Formula, Space group, System, Theory, Remark, Result
Bi₂TeO₆, No. 14, "F_O center, site 4e at 0.26 0.78 0.1, in equilibrium with the phases into which the crystal would decompose", r2SCAN with HSE06 band edges, -, energy of formation for net charge +1 with the electron chemical potential at the VBM -1.58 eV; energy of formation for net charge 0 with the electron chemical potential at the VBM 1.96 eV; energy of formation for net charge -1 with the electron chemical potential at the VBM 4.75 eV
beta-ZrNBr, -, "N_Br center, in the growth that favours it most", r2SCAN+rVV10 with HSE06 band edges, -, energy of formation for net charge +2 with the electron chemical potential at the VBM 1.63 eV; energy of formation for net charge +1 with the electron chemical potential at the VBM 2.18 eV; energy of formation for net charge -2 with the electron chemical potential at the VBM 5.39 eV
Sc₂O₂S, No. 194, "N_O center, in the growth that favours it most", r2SCAN with HSE06 band edges, further charges may be stable, energy of formation for net charge +1 with the electron chemical potential at the VBM 2.54 eV; energy of formation for net charge 0 with the electron chemical potential at the VBM 1.95 eV; energy of formation for net charge -1 with the electron chemical potential at the VBM 2.30 eV
PbUO₂(SeO₃)₂, No. 26, "V_O center, site 4c at 0.35 0.35 0.61, in the growth that favours it most", r2SCAN with HSE06 band edges, further charges may be stable, energy of formation for net charge +2 with the electron chemical potential at the VBM -2.62 eV; energy of formation for net charge +1 with the electron chemical potential at the VBM -0.73 eV; energy of formation for net charge 0 with the electron chemical potential at the VBM 1.13 eV
CaAl2Si2-type BaMg2As2, P-3m1, "As vacancy, in the growth that favours it most", r2SCAN+rVV10 with HSE06 band edges, further charges may be stable, energy of formation for net charge +3 with the electron chemical potential at the VBM -0.31 eV; energy of formation for net charge +2 with the electron chemical potential at the VBM -0.43 eV; energy of formation for net charge +1 with the electron chemical potential at the VBM 0.01 eV; energy of formation for net charge 0 with the electron chemical potential at the VBM 1.65 eV
Cu₂Al₂Se₃S, No. 5, "Hᵢ center, in the growth that favours it most", r2SCAN with HSE06 band edges, -, energy of formation for net charge +1 with the electron chemical potential at the VBM 1.01 eV; energy of formation for net charge -1 with the electron chemical potential at the VBM 2.97 eV
LaZn3As3, Pnma, "Pr on La's site, in the growth that favours it most", r2SCAN with HSE06 band edges, -, energy of formation for net charge 0 with the electron chemical potential at the VBM 0.11 eV
PbTi₂O₆, No. 12, "Cl_O center, site 4i at 0.35 0 0.89, in equilibrium with the phases into which the crystal would decompose", r2SCAN with HSE06 band edges, further charges may be stable, energy of formation for net charge 0 with the electron chemical potential at the VBM 2.04 eV
CaZn2Sb2, P-3m1, "Li on Ca's site, in the growth that favours it most", r2SCAN+rVV10 with HSE06 band edges, -, energy of formation for net charge 0 with the electron chemical potential at the VBM 0.15 eV; energy of formation for net charge -1 with the electron chemical potential at the VBM 0.16 eV
Sr2YSbO6, P21/c, "O vacancy, site 4e at 0.19 0.02 0.27, in the growth that favours it most", r2SCAN with HSE06 band edges, further charges may be stable, energy of formation for net charge +2 with the electron chemical potential at the VBM -3.86 eV; energy of formation for net charge +1 with the electron chemical potential at the VBM -1.13 eV; energy of formation for net charge 0 with the electron chemical potential at the VBM 1.71 eV
CaAcAgTe₃, No. 11, "Li_Ca center, in the growth that favours it most", r2SCAN+rVV10 with HSE06 band edges, -, energy of formation for net charge 0 with the electron chemical potential at the VBM 0.99 eV; energy of formation for net charge -1 with the electron chemical potential at the VBM 1.03 eV
Zn₈TeSe₇, No. 216, "Teᵢ center, in the growth that favours it most", r2SCAN with HSE06 band edges, -, energy of formation for net charge +2 with the electron chemical potential at the VBM 2.40 eV; energy of formation for net charge +1 with the electron chemical potential at the VBM 2.61 eV; energy of formation for net charge -1 with the electron chemical potential at the VBM 6.09 eV
Ag2CdSnSe2S2, Fmm2, "Fe on Sn's site, in the growth that favours it most", r2SCAN+rVV10 with HSE06 band edges, -, energy of formation for net charge 0 with the electron chemical potential at the VBM 1.42 eV; energy of formation for net charge -1 with the electron chemical potential at the VBM 1.51 eV; energy of formation for net charge -2 with the electron chemical potential at the VBM 3.19 eV
AgCuGa2O4, P-6m2, "Ag vacancy, in the growth that favours it most", r2SCAN with HSE06 band edges, further charges may be stable, energy of formation for net charge -1 with the electron chemical potential at the VBM 1.39 eV
RuMo₂Se₄, No. 2, "V_Se center, site 2i at 0.28 0.79 0.78, in the growth that favours it most", r2SCAN with HSE06 band edges, -, energy of formation for net charge +1 with the electron chemical potential at the VBM 1.73 eV; energy of formation for net charge 0 with the electron chemical potential at the VBM 1.69 eV
MgHgS₂, No. 156, "V_Mg center, in the growth that favours it most", r2SCAN with HSE06 band edges, further charges may be stable, energy of formation for net charge -2 with the electron chemical potential at the VBM 3.62 eV